DFT results

| Compound | Symmetry | System | Functional | Result |
|---|---|---|---|---|
| (110)-oriented KCdGeAs₂ surface | P-1 | Cd-terminated, with As beneath | r2SCAN+rVV10 | outward relaxation of surface Cd atoms relative to the slab center -0.20 Å |
| Sr$_{2}$NiPd$_{4}$Sn$_{3}$ | P$\bar{4}$m2 | 119Sn Mössbauer parameters | DFT-r2SCAN | site-averaged isomer shift δ$_{IS}$ (CaSnO$_{3}$ or SnO$_{2}$ reference) 1.83 mm/s |